## MoW2 in I4/mmm, tetragonal
DFT (PBE) results
cell volume V: 96.61 Å³
number of formula units Z: 2

## C2HfNb in P-3m1, trigonal
r2SCAN meta-GGA results
unit-cell volume (4 atoms): 49.97 Å³

## ordered Mg0.6Hg0.4S0.2Te0.8 in R3m, rhombohedral
PET-OMat-S (machine-learned potential) results
unit cell volume (hexagonal axes, 30 atoms): 992.2 Å³

## Ga5V2 in P4/mbm, tetragonal
r2SCAN meta-GGA results
cell volume V: 216.3 Å³
number of atoms in the cell: 14